Within LDA, zinc blende aluminum phosphide is found to have a unit-cell volume (Z = 4) of 160.3 Å³.

MoSi8As7S8 (space group #1) was studied in r²SCAN+rVV10, where its unit-cell volume equals 528.5 Å³ and its number of atoms in the cell equals 24.

Within r2SCAN, Mo2WPd3AlGe2 (space group #6) is found to have a unit-cell volume of 135.7 Å³ and a number of formula units Z of 1.

Within PBEsol, ZrTiVN3 (space group #149) is found to have a unit-cell volume of 122.4 Å³ and a number of atoms in the cell of 12.

caesium oxide (space group #225) was studied in r2SCAN, where its unit-cell volume equals 371.3 Å³ and its number of atoms in the cell equals 12.

Within r2SCAN, AgF (space group P63/mmc) is found to have a unit-cell volume of 57.36 Å³ and a number of atoms in the cell of 4.

Cd5S3Te2 (space group #44) was studied in r2SCAN, where its unit-cell volume equals 578.4 Å³, its number of formula units Z equals 2 and its volume per atom equals 28.92 Å³.

Nb4Ni3Si4 (space group #6) was studied in r2SCAN, where its unit-cell volume (11 atoms) equals 157.1 Å³.